Calculated properties

Within DFT-PBEsol, hexagonal NbCrGe [P6̄2m] is found to have a crystallographic density Dx of 8.40 g/cm3 and a density of states at the Fermi level of 0.56 per eV per atom.
rhombohedral Zn₄InAs₃ [R3̄m] was studied in DFT-r2SCAN, where its shear elastic modulus equals 22.8 GPa, its modulus of elasticity in tension equals 58.2 GPa, its Poisson's coefficient ν equals 0.28, its crystallographic density Dx equals 5.87 g/cm3, its K equals 40.6 GPa and its universal anisotropic index equals 1.3.
Within r2SCAN+rVV10 with HSE06 band edges, a Ni (111) (Fm3̄m)/BP (111)B (F4̄3m) stack (remark: this method failed a lab check: a barrier's change between two metals on one substrate) is found to have a Schottky barrier height for electrons of 0.92 eV and a Schottky barrier height for holes of 1.03 eV.
tetragonal Ti₃Pt₄Sb₄ [I4̄2m] was studied in r2SCAN + spin-orbit coupling, where its magnitude of the valence-band spin splitting equals 0.00 meV and its conduction-band spin splitting equals 0.00 meV.
a Xe (111) (Fm3̄m)/ZrSe₂ (0001) (P3̄m1) stack was studied in r2SCAN+rVV10 with HSE06 band edges, where its valence band step from the substrate to the film equals -2.11 eV and its conduction band step from the substrate to the film equals 4.01 eV.
orthorhombic RbFeCl₃·2H₂O [Pcca] was studied in r2SCAN+U, where its Vzz at the O nucleus equals -14.2 ×10²¹ V/m², its EFG asymmetry parameter η at the O site equals 0.69, its abs(CQ) for O equals 8.77 MHz and its highest nuclear quadrupole resonance frequency of oxygen equals 2.44 MHz.
Within DFT-r2SCAN, tetragonal HfTaGa₆ [P4/mmm] is found to have an avg. Bader charge (Hf) of 1.27 e, an avg. Bader charge (Ta) of 0.71 e and an avg. Bader charge (Ga) of -0.33 e.
tetragonal KAlSiO₄ [I4̄] was studied in DFT-PBEsol, where its elastic stiffness constant C13 equals 37.96 GPa, its elastic stiffness constant C33 equals 87.29 GPa, its elastic stiffness constant C44 equals 4.02 GPa and its VRH Poisson's ratio equals 0.367.
Holes trapped by the film itself in amorphous TiO2 (mean over sites) was studied in DFT-HSE06 (remark: this method failed its lab check; a learned potential made the glass), where its (2+/+) CTL above the VBM equals 2.17 eV, its (2+/+) CTL below the CBM equals 2.07 eV, its (+/0) CTL above the VBM equals 1.12 eV, its donor ionization energy (+/0) equals 3.12 eV, its (2+/0) CTL above the VBM equals 1.64 eV and its (2+/0) CTL below the CBM equals 2.60 eV.
the tetragonal ordered Rb₀.₈K₀.₂F (001) surface [I4/m] (11.1 Å film) was studied in rev-vdW-DF2 (remark: doubtful: it includes the strain energy of another functional's geometry), where its surface formation energy equals 0.25 J m⁻².
Within perturbation theory (r2SCAN), TiGeO4 [Cmmm] is found to have an ε_inf specified in the AMSET settings of 5.4.
Within DFT-HSE06, Mg incorporated on the Si sublattice neighboring P incorporated on the Si sublattice in α-quartz SiO₂ [P3₂21] is found to have a μ_spin(q = 0) of 1 μ_B.